First-principles data

r2SCAN+rVV10 gives RbBaBr3 (Pnma) an electron effective mass of 0.67 mₑ.
MS1 gives Fr₂KYI₆ (francium potassium yttrium iodide) (Fm3̄m, cubic) (remark: doubtful) an electron effective mass of 1.32 mₑ.